NiPtGeO5 (P21/c) / r²SCAN+U / volume of the conventional unit cell 322.6 Å³ / number of atoms in the cell 32 / volume per atom 10.08 Å³